Compound, Symmetry, Theory, Result
Cu5Au2Ge, I4/mmm, r²SCAN, Cu 3d partial density of states at the Fermi level per eV per Cu atom 0.11; Au 5d partial density of states at the Fermi level per eV per Au atom 0.089; Ge 4s partial density of states at the Fermi level per eV per Ge atom 0.083; Ge 4p partial density of states at the Fermi level per eV per Ge atom 0.51
Sc5VRu6, Cmmm, r²SCAN, Sc 3d partial density of states at the Fermi level per eV per Sc atom 0.39; V 3d partial density of states at the Fermi level per eV per V atom 0.97; Ru 4d partial density of states at the Fermi level per eV per Ru atom 0.52
SrPd2Si2, Fddd, r²SCAN, Sr 4d partial density of states at the Fermi level per eV per Sr atom 0.53; Pd 4d partial density of states at the Fermi level per eV per Pd atom 0.29; Si 3p partial density of states at the Fermi level per eV per Si atom 0.55
Y5IrPd2, Pbam, r²SCAN, Y 4d partial density of states at the Fermi level per eV per Y atom 0.84; Ir 5d partial density of states at the Fermi level per eV per Ir atom 0.089; Pd 4d partial density of states at the Fermi level per eV per Pd atom 0.12
Ca2Ru2Ge2C, C2/m, r²SCAN, Ca 3d partial density of states at the Fermi level per eV per Ca atom 0.24; Ru 4d partial density of states at the Fermi level per eV per Ru atom 0.51; Ge 4s partial density of states at the Fermi level per eV per Ge atom 0.035; Ge 4p partial density of states at the Fermi level per eV per Ge atom 0.23; C 2p partial density of states at the Fermi level per eV per C atom 0.17
Ni3SiB, C2/m, r²SCAN, Ni 3d partial density of states at the Fermi level per eV per Ni atom 0.30; Si 3p partial density of states at the Fermi level per eV per Si atom 0.15; B 2p partial density of states at the Fermi level per eV per B atom 0.17
Y3Au8Al3, C2/m, r²SCAN, Y 4d partial density of states at the Fermi level per eV per Y atom 0.74; Au 5d partial density of states at the Fermi level per eV per Au atom 0.081; Al 3p partial density of states at the Fermi level per eV per Al atom 0.44
FeCoPt2, I4/mmm, r²SCAN, Fe 3d partial density of states at the Fermi level per eV per Fe atom 0.36; Co 3d partial density of states at the Fermi level per eV per Co atom 0.59; Pt 5d partial density of states at the Fermi level per eV per Pt atom 0.20
Pd5PtZn4, P4/mmm, r²SCAN, Pd 4d partial density of states at the Fermi level per eV per Pd atom 0.17; Pt 5d partial density of states at the Fermi level per eV per Pt atom 0.79; Zn 3d partial density of states at the Fermi level per eV per Zn atom 0.007
YZr2Ir3, P4/mmm, r²SCAN, Y 4d partial density of states at the Fermi level per eV per Y atom 0.63; Zr 4d partial density of states at the Fermi level per eV per Zr atom 0.64; Ir 5d partial density of states at the Fermi level per eV per Ir atom 0.63
ScMgRh2, P4/mmm, r²SCAN, Sc 3d partial density of states at the Fermi level per eV per Sc atom 0.24; Rh 4d partial density of states at the Fermi level per eV per Rh atom 0.35
AgSeF6, P312, r²SCAN, Ag 4d partial density of states at the Fermi level per eV per Ag atom 0.45; Se 4p partial density of states at the Fermi level per eV per Se atom 0.009; F 2p partial density of states at the Fermi level per eV per F atom 0.20